First-principles data

Sr2InSn4 (P21/m) | DFT-r2SCAN (remark: metallic, and in good metals electrons carry most of the heat) | Pugh's ratio B/G: 3.22 | longitudinal wave velocity: 2.94 km/s | transverse wave speed cT: 1.38 km/s | mean acoustic wave velocity: 1.55 km/s | characteristic Debye temperature Θ: 147 K | minimum lattice thermal conductivity κ_min: 0.32 W/m-K
Sn₂Pb₅Ce₃ (Cmmm, #65) | DFT-r2SCAN | formation enthalpy: -0.6 eV atom⁻¹